Simulation summary

r²SCAN gives YCH (C2/m) a relative width of the superconducting gap distribution on the Fermi surface (r2SCAN functional) of 59 %, a coherence length ξ of the defect-free superconductor calculated with the r2SCAN functional of 316 nm, a λ_L (clean limit, r2SCAN) of 69 nm, a λ⟨ω²⟩ (r2SCAN) of 1657 meV² and a logarithmic average phonon frequency ω_log of 31.2 meV. r²SCAN gives HfPdAs (P-62m) a relative width of the superconducting gap distribution on the Fermi surface (r2SCAN functional) of 46 %, a coherence length ξ of the defect-free superconductor calculated with the r2SCAN functional of 50 nm, a λ_L (clean limit, r2SCAN) of 98 nm, a λ⟨ω²⟩ (r2SCAN) of 121 meV² and a logarithmic average phonon frequency ω_log of 9.9 meV.